Calculated properties

Crystal; Space group; System; Theory; Remark; ΔH_f [eV per atom]; experimental value
Bi4Zn2Mg3Ca; C2/m, monoclinic; -; r2SCAN+rVV10; -; -0.32; -
W2MoSe4Te2; P3m1, trigonal; -; rVV10; -; -0.33; -
La6RuAu2O; P21/c; -; r²SCAN; -; -1.03; -
Ga16Ge8OS7; I-4, tetragonal; -; r2SCANh; -; -0.40; -
Ga2Pt2Mg; P-3m1, trigonal; -; r2SCAN+rVV10; -; -0.72; -
Ga15ScS16; P3m1, trigonal; -; HSE06+D3; -; -0.79; -
beta-GaS; P63/mmc; -; r²SCAN; -; -0.78; formation enthalpy = -194.1 kJ/mol (298 K)
PaPbTl2Br8; P2/m, monoclinic; -; r2SCAN+rVV10; -; -1.24; -
Ta2Re3W2; Cm; -; AM05; doubtful: it includes the strain energy of another functional's geometry; -0.10; -
Ru2ZrHfP2; P-4m2, tetragonal; -; GGA-PBEsol; -; -0.61; -
InBiS3; Cmc21, orthorhombic; -; optB88-vdW; doubtful: it includes the strain energy of another functional's geometry; -0.61; -
Y2CuAgSe4; C2/m; C2/m order with 100% unlike pairs; r²SCAN; -; -1.42; -
LuCr0.5Ni0.5O3; Pnma, orthorhombic; random alloy; r2SCAN+U; -; -2.84; -
V0.5Sc0.5N; Fm-3m, cubic; random alloy; r²SCAN; -; -1.67; -
Mg2Pd5In; Pbam; -; r²SCAN; -; -0.66; -
BiInZr; I4/mmm, tetragonal; -; r2SCAN+rVV10; -; -0.31; -
InB4P4Sb; Imm2, orthorhombic; -; r²SCAN; -; -0.04; -
Mn2FeB6; P63/mmc; -; r²SCAN; -; -0.20; -
Cu2SiO3; P41, tetragonal; -; HSE; -; -1.67; -
HgCd2MgSe4; Amm2, orthorhombic; -; DFT-LDA; -; -0.60; -
ThCu2RbCl8; P-1, triclinic; -; r2SCAN+rVV10; -; -1.70; -
Co5Si; Pmmn, orthorhombic; -; r²SCAN; -; -0.09; -
Ni5Co; C2/m, monoclinic; -; r²SCAN; -; 0.00; -
RaFeN3; Cmcm; -; r²SCAN; -; -0.47; -
SnInCu2; Amm2, orthorhombic; -; DFT-LDA; doubtful: it includes the strain energy of another functional's geometry; 0.06; -
La3LuCu4O4; I4mm; -; GGA-PBEsol; -; -1.77; -
CoRh5; P4/mmm, tetragonal; -; PET-OMat-S (machine-learned potential); -; 0.03; -
Mg7Si4O16H2; C2, monoclinic; -; BEEF-vdW; -; -2.62; -
Ga5Gd3O12 garnet; -; -; optB88-vdW; -; -2.74; -
Mn3B4; Immm, orthorhombic; -; r²SCAN; -; -0.39; formation enthalpy = -0.35 eV/atom (orthorhombic, 298 K)
Pd4Au; Immm, orthorhombic; -; RPA@r2SCAN; -; -0.03; -
Ca5As5P3; Cm, monoclinic; -; optPBE-vdW; -; -0.92; -